When Ba4Hf2S12TiZr (I4mm) is calculated with SevenNet-l3i5 (machine-learned potential), the E_form is -1.77 eV per atom.
We ran DFT (r2SCAN) on Ba3MoOSe4 (P-1) and found that its computed direct gap Eg^dir is 0.49 eV.
When Cs3Mg2PaS6 (C2/m) is calculated with r2SCAN+rVV10, the E_form is -1.69 eV per atom.
We ran evGW@r2SCAN on C8H10N2 (P21/c) (remark: doubtful: the step to a band edge, which was taken from another method's bands, may not hold here) and found that its computed energy gap is 10.18 eV.
We ran DFT (r2SCAN) on TiFe2Co5 (I4/mmm) and found that its ε″ (interband, 0.5 eV) is 49, its ε″ (interband, 0.75 eV) is 29, its ε″ (interband, 1 eV) is 33, its ε″ (interband, 1.25 eV) is 26, its ε″ (interband, 1.5 eV) is 23 and its ε″ (interband, 2 eV) is 25.
We ran HSE06+SOC on hole carriers in Ag2Mo3O16Te3 (C2) (remark: The holes are so heavy that they may hop rather than move in bands, which the calculation assumes) and found that its 600 K Seebeck coefficient when doped to 1e+18 carriers per cubic centimeter is 758 μV K⁻¹, its 600 K Seebeck coefficient when doped to 1e+19 carriers per cubic centimeter is 559 μV K⁻¹, its 600 K Seebeck coefficient when doped to 1e+20 carriers per cubic centimeter is 361 μV K⁻¹ and its 600 K Seebeck coefficient when doped to 1e+21 carriers per cubic centimeter is 166 μV K⁻¹.
We ran DFT (r2SCAN) on O6PtSr2Y (P21/c) (remark: without LO-TO splitting) and found that its ω_max(Γ) is 741 cm-1.
When Hf2Ti (Pnma) is calculated with DFT (r2SCAN), the N(EF) with SOC is 0.83 per eV per atom and the spin-orbit-corrected cohesive energy E_coh is 5.55 eV per atom.
We ran r2SCAN+rVV10 on Mn2RaSb2 (I4/mmm) and found that its cell volume per atom is 28.7 A^3/atom.
When Ca3Y3Si4 (Amm2) is calculated with DFT (r2SCAN) (remark: metallic, and in good metals electrons carry most of the heat), the B/G ratio is 1.35, the speed of longitudinal sound waves is 6.08 km s⁻¹, the sound velocity vT (shear mode) is 3.71 km s⁻¹, the Debye-averaged speed of sound is 4.10 km s⁻¹, the characteristic Debye temperature Θ is 419 K and the κL,min is 0.89 W/m·K.
We ran r2SCAN+rVV10 on Zn0.71In0.29O1.145 glass (remark: a learned potential made the glass) and found that its dens. is 6.10 g cm⁻³.
When HfMg2Pd3 (Cmmm) is calculated with DFT (r2SCAN), the E_form is -0.72 eV per atom.
When Cu3Au-type GeMn3 (at 600 K) is calculated with DFT (r2SCAN), the cubic force at classical thermal amplitudes (% of harmonic) is 23, the 100 × τ_4ph⁻¹/τ_total⁻¹ for heat-carrying modes is 20 and the percentage of lattice thermal conductivity from wave-like tunnelling is 4.
When a neutral Bi vacancy defect (Vac_Bi) in Bi5O12Ru2 (C2/m) (site 4i at 0.31 0 0.15, Bi-rich) is calculated with DFT (r2SCAN), the energy of formation with atoms fixed at their unrelaxed positions is 6.51 eV and the change in total magnetic moment is 0.8 μ_B.
When AuO4PdRb2 (Amm2) is calculated with hybrid DFT (HSE06), the largest sphere-integrated Pd moment magnitude is 0.40 μ_B and the largest sphere-integrated O moment magnitude is 0.25 μ_B.
When Fe2Pd3Pt2 (Cmmm) is calculated with DFT (r2SCAN), the cell volume per atom is 14.6 A^3/atom.
When Mn replacing In (Mn_In) in InPS4 (I-4) is calculated with r2SCAN with HSE06 band edges, the emission linewidth at 300 K for electron capture by the 0 charge state is 0.41 eV.
When ordered BeI0.5Cl1.5 (Cm) is calculated with r2SCAN+rVV10, the computed minimum direct band gap with spin-orbit coupling is 5.72 eV.
When N8Sc5Ti3 (R-3m) is calculated with DFT (r2SCAN), the scandium phonon band centre is 298 cm-1, the titanium phonon band centre is 251 cm-1 and the nitrogen phonon band centre is 505 cm-1.
When Ac2CFe2Ge2 (C2/m) is calculated with DFT (r2SCAN), the Ac-6d N(EF) per eV per Ac atom is 0.10, the Ac-5f N(EF) per eV per Ac atom is 0.025, the Fe-3d N(EF) per eV per Fe atom is 0.16, the Ge-4s N(EF) per eV per Ge atom is 0.006, the Ge-4p N(EF) per eV per Ge atom is 0.080 and the C-2p N(EF) per eV per C atom is 0.034.
When Ge2LiN3 (Cmc21) is calculated with DFT (r2SCAN), the refractive index for polarisation parallel to the a-axis is 2.219, the index of refraction for b-polarized light is 2.156 and the refractive index nc (E ∥ c) is 2.206.
When Hf3Zr3AuSb2 (P-62m) is calculated with DFT (r2SCAN), the zz component of the Hf electric-field-gradient tensor in its principal axis system is 9.24 ×10²¹ V/m², the magnitude of the Hf quadrupole coupling constant is 753 MHz, the highest ν_NQR(Hf) is 160 MHz, the zz component of the Zr electric-field-gradient tensor in its principal axis system is -6.28 ×10²¹ V/m² and the Zr-site field-gradient asymmetry parameter is 0.87.
We ran r2SCAN+SOC on As2Ni4Sb2Zr3 (I-42m) (remark: The undoped crystal's own electrons and holes change the coefficient by 10 μV/K or more up to 10¹⁸ per cm³ at 600 K and up to 10²⁰ at 900 K, and the second set's often at heavier doping and lower temperature too. Those values, of which some even have their sign reversed, hang on the gap, and on giving electrons and holes the same relaxation time. r2SCAN usually makes a gap too narrow. HSE06 gives these bands a gap of 0.75 eV) and found that its thermopower of the undoped material at 300 K assuming DOS-proportional scattering is -899 μV K⁻¹, its thermopower of the undoped material at 600 K assuming DOS-proportional scattering is -422 μV K⁻¹ and its thermopower of the undoped material at 900 K assuming DOS-proportional scattering is -286 μV K⁻¹.
When KSr2AcS4 (P2/m) is calculated with r2SCAN+SOC, the valence-band spin splitting is 0.00 meV, the spin-splitting parameter α of the valence band is 0.00 eV Å, the SOC-induced conduction-band spin splitting is 0.00 meV and the coefficient α of the linear-in-k spin splitting in the conduction band is 0.00 eV Å.